DFT results

* SrHf3N4 in #194: r2SCAN unit-cell volume 204.6 Å³, number of formula units Z 2, volume per atom 12.79 Å³
* Gd3InO in #221: r2SCAN unit-cell volume 113.0 Å³, number of formula units Z 1
* WMoS2Se2 in P-6m2: GFN1-xTB (tight binding) (remark: doubtful: it relaxed to a cell whose proportions differ from the given one's by over 8%) unit-cell volume 109.0 Å³, number of formula units Z 1
* Nb2TiHfO8 in #47: PBEsol unit-cell volume 138.8 Å³, number of formula units Z 1, volume per atom 11.57 Å³
* Ag24(AsO4)7(PO4) in #146: HSE06 unit-cell volume (hexagonal axes, 192 atoms) 2834 Å³
* HfAuAg in #107: r2SCAN unit-cell volume 110.0 Å³, number of formula units Z 2
* PtNi2Ga in #119: r2SCAN unit-cell volume 100.1 Å³, number of formula units Z 2, volume per atom 12.52 Å³
* VPt5 in Cmmm: PBEsol unit-cell volume (Z = 2) 175.3 Å³, volume per atom 14.61 Å³
* In2SnS in I-42d: TPSS unit-cell volume 509.4 Å³, number of formula units Z 4
* ScPt4Cd in #216: r2SCAN unit-cell volume (24 atoms) 417.1 Å³, volume per atom 17.38 Å³
* Mn5C2 in #15: r2SCAN unit-cell volume (Z = 4) 289.5 Å³
* Ni6Ag2Co3CuSn4 in Cm: r2SCAN (remark: doubtful) unit-cell volume (Z = 2) 442.8 Å³
* HfTa2Nb3C6 in #123: PBEsol unit-cell volume (Z = 1) 134.0 Å³
* In4SiO8 in #12: PBEsol unit-cell volume 337.5 Å³, number of formula units Z 2
* tetragonal scheelite BiVO4: PBEsol unit-cell volume 302.3 Å³, number of formula units Z 4
* MoFe2B4 in #71: r2SCAN unit-cell volume (14 atoms) 117.2 Å³, volume per atom 8.370 Å³